Computed values

| Crystal | Symmetry | Functional | Remark | Highest zone-center phonon frequency [cm-1] |
|---|---|---|---|---|
| NaBaCoH6 | No. 216 | r2SCAN meta-GGA | without LO-TO splitting | 1799 |
| RuMg | No. 187 | PET-MAD-S 1.6 (machine-learned potential) | without LO-TO splitting | 322 |